DFT (LDA) predicts that Ga2 I1 P1 (space group P3m1, No. 156) has a unit-cell volume (Z = 4) of 458.2 Å³.